| crystal | space group | method | E(VB) − E(VB−1) [eV] |
|---|---|---|---|
| BSeF | P21/m | r²SCAN+rVV10 | 0.00 |
| C$_{12}$H$_{16}$CdN$_{2}$O$_{8}$ | No. 12 | r²SCAN+rVV10 | 0.03 |
| Y2H2Br3Cl | P3m1 | r²SCAN+rVV10 | 0.26 |
| Cl$_{6}$PbTlTm | No. 163 | r²SCAN+rVV10 | 0.00 |
| Cs$_{6}$H$_{5}$I | No. 12 | r²SCAN+rVV10 | 0.03 |
| PH4Br | P4/nmm | r²SCAN+rVV10 | 0.00 |
| K2Ti2O5 | C2/m | DFT (r2SCAN) | 0.15 |
| HgGaCl3 | P21 | r²SCAN+rVV10 | 0.08 |
| BaSrZnWO6 | F-43m | DFT (r2SCAN) | 0.00 |
| C$_{8}$H$_{16}$CuIN$_{2}$ | No. 20 | r²SCAN+rVV10 | 0.05 |
| AlBa$_{2}$O$_{5}$Y | No. 14 | DFT (r2SCAN) | 0.00 |
| Cl$_{6}$PRb | No. 15 | r²SCAN+rVV10 | 0.02 |
| K$_{2}$LaO$_{4}$Pr | No. 10 | DFT (r2SCAN) | 0.06 |
| C10H18O2 | P21 | r²SCAN+rVV10 | 0.00 |
| Ca$_{4}$MgSe$_{5}$ | No. 166 | r²SCAN+rVV10 | 0.00 |
| HoLi$_{3}$Se$_{6}$Tb$_{2}$ | No. 12 | DFT (r2SCAN) | 0.02 |